Calculated properties

Task: estimate the DFT (r2SCAN) result for the (101) surface plane of Al4Ti2Zr (I4/mmm) (top layer 2 Al, then Ti).
Answer: local magnetic moment of the topmost Ti atoms 0.70 μ_B

Q: What does optB88-vdW give for a (001) slab of Al4NiSc2Si2 (around 9 Å in thickness, indices relative to the ordered structure's axes, outermost Sc exchanged for Mg) (remark: doubtful)?
A: The electronic density of states near the Fermi level (within about 0.2 eV) is 0.268 states/eV per atom.

Q: What does Stillinger-Weber (force field) give for Cd2Hg2SSe3 (Amm2)?
A: The average volume per atom is 27.1 Å³ per atom.

Q: What does r²SCAN+rVV10 give for potassium sulfide (K2S) (Fm-3m) (at a temperature of 300 K)?
A: The ω at 50% κ_ph accumulation (100 nm grains) is 70 cm-1 and the ω at 90% κ_ph accumulation (100 nm grains) is 131 cm-1.

Task: estimate the DFT (r2SCAN) result for Fe3IrPt2 (P4/mmm).
Answer: iron 3d density of states at the Fermi energy per eV per iron atom 0.58, iridium 5d density of states at the Fermi energy per eV per iridium atom 0.43 and platinum 5d density of states at the Fermi energy per eV per platinum atom 0.25

Task: estimate the DFT (r2SCAN) result for N6NbSc3Ti2 (C2/m).
Answer: imaginary dielectric function ε_2 (interband only) at 3 eV 3.2 and imaginary dielectric function ε_2 (interband only) at 5 eV 6.0

Task: estimate the DFT (r2SCAN) result for AsHMn2P2Sr2 (Cmcm).
Answer: magnetic moment 0.00 μB/atom

Task: estimate the DFT (r2SCAN) result for La8Ir5Pt (I-4).
Answer: number of electrons in occupied 5d states per Pt atom 9.0 and DOS-weighted average of E − E_F over occupied Pt 5d states -3.38 eV

Q: What does HSE06 with spin-orbit coupling give for Ge3C6O6N2H14 (P21212)?
A: The HSE06 band gap including spin-orbit coupling is 5.55 eV, the spin splitting at the top of the valence band with the HSE06 hybrid functional is 4 meV, the HSE06 spin splitting at the conduction band minimum is 0.000 meV, the linear spin-splitting coefficient at the conduction band minimum (HSE06) is 0.00 eV Å, the relative weight of the Rashba component in the HSE06 conduction-band-edge spin texture is 0.00 % and the valley splitting at the valence band maximum (HSE06) is 0.000 meV.

Q: What does DFT (r2SCAN) give for AlGa2Pd5 (Pbam)?
A: The density of states at the Fermi level is 0.36 per eV per atom.

Q: What does r²SCAN+rVV10 give for a Zn2SnO4(001) [spinel (100)]/TiO2(110) [P42/mnm] stack?
A: The interfacial work of separation is 1.32 J m-2 and the minimum atom–atom distance between film and substrate is 1.79 angstrom.

Q: What does hybrid DFT (HSE06) give for TiP2S6 (R3)?
A: The calculated single-layer band gap is 2.32 eV.

Task: estimate the r²SCAN+rVV10 result for AmBa2GaSe5 (P-1).
Answer: average Bader volume of Ba 27.2 Å^3, average Bader volume of Ga 13.6 Å^3, average Bader volume of Am 21.6 Å^3 and average Bader volume of Se 35.3 Å^3

Q: What does DFT (r2SCAN) give for PdPt2Rh6 (P42/mnm)?
A: The magnetic moment is 0.08 μB/atom.

Q: What does hybrid DFT (HSE06) give for MgSn2Sr (Pnma)?
A: The bandgap calculated with spin–orbit coupling (SOC) is 0.00 eV.

Task: estimate the r²SCAN+rVV10 result for BrRhTe (P3m1).
Answer: E_form -0.53 eV per atom

Task: estimate the DFT (r2SCAN) result for Cs2CeW3O12 (R-3m).
Answer: EFG tensor eigenvalue V_zz for Cs -0.71 ×10²¹ V/m², η of the EFG at Cs 0.00, absolute value of eQV_zz/h at the cesium nucleus 0.059 MHz, highest NQR transition frequency for Cs 0.013 MHz, EFG tensor eigenvalue V_zz for Ce -2.28 ×10²¹ V/m² and η of the EFG at Ce 0.00

Task: estimate the DFT (r2SCAN) result for YIrSi3 (I4mm).
Answer: E_form -0.83 eV per atom

Q: What does DFT (r2SCAN) give for Ca2Au3Bi (Pmm2)?
A: The daylight transmittance of a 10 nm film is 34 %, the hyperbolic window width is 0.00 eV and the interband ε_2 averaged over 800–2500 nm is 12.

Q: What does r²SCAN+rVV10 give for a DyCl3(010)/cubic CdS(110) stack?
A: The interfacial work of separation is 0.181 J m-2, the minimum atom–atom distance between film and substrate is 3.26 angstrom and the interface dipole barrier is -0.295 eV.

Q: What does r²SCAN + SOC give for holes in CdZn3O4 (Pmn21) (remark: The undoped crystal's own electrons and holes change the coefficient by 10 μV/K or more up to 10¹⁹ per cm³ at 900 K, and the second set's often at heavier doping and lower temperature too. Those values, of which some even have their sign reversed, hang on the gap, and on giving electrons and holes the same relaxation time. r2SCAN usually makes a gap too narrow. HSE06 gives these bands a gap of 1.98 eV)?
A: The maximum PF/τ at room temperature is 12 ×10¹⁰ W/(m K² s), the maximum PF/τ at 600 K is 35 ×10¹⁰ W/(m K² s) and the maximum PF/τ at 900 K is 53 ×10¹⁰ W/(m K² s).

Q: What does hybrid DFT (HSE06) give for N vacancy in SrTiN2 (P4/nmm) (site 2a at 0.75 0.25 0)?
A: The transition level ε(3+/2+) measured from the VBM is 0.57 eV, the transition level ε(3+/2+) measured down from the CBM is 1.39 eV, the transition level ε(2+/+) measured from the VBM is 1.00 eV, the transition level ε(2+/+) measured down from the CBM is 0.96 eV, the transition level ε(+/0) measured from the VBM is 1.96 eV and the transition level ε(+/0) measured down from the CBM is 0.00 eV.

Task: estimate the HSE06 + SOC result for conduction-band electrons in copper(I) azide (CuN3) (I41/amd).
Answer: maximum PF/τ at room temperature 10 ×10¹⁰ W/(m K² s), maximum PF/τ at 600 K 31 ×10¹⁰ W/(m K² s) and maximum PF/τ at 900 K 49 ×10¹⁰ W/(m K² s)

Task: estimate the r²SCAN+U result for cobalt orthoborate kotoite.
Answer: band-gap shift per unit pressure -13.0 meV/GPa, calculated V(dE_g/dV) 1.98 eV, d ln M/d ln V 0.08 and bulk modulus B 153 GPa